Simulation summary

formula, symmetry, method, remark, result
film of AlB2-type YSi2(11-20) on SrMoO4(112), -, r2SCAN+rVV10, this method failed a lab check: work of separation, interfacial work of separation 0.67 J/m^2
Hg4Te3Se, Pmn2_1, r2SCAN with spin–orbit coupling, "The undoped crystal's own electrons and holes change the coefficient by 10 μV/K or more up to 10¹⁹ per cm³ at 300 K, up to 10²⁰ at 600 K and up to 10²⁰ at 900 K, and the second set's often at heavier doping and lower temperature too. Those values, of which some even have their sign reversed, hang on the gap, and on giving electrons and holes the same relaxation time. r2SCAN usually makes a gap too narrow. HSE06 gives these bands no gap", "σ/τ (undoped, 300 K) 0.60 ×10¹⁸ per Ω m s; σ/τ (undoped, 600 K) 1.8 ×10¹⁸ per Ω m s; σ/τ (undoped, 900 K) 3.2 ×10¹⁸ per Ω m s"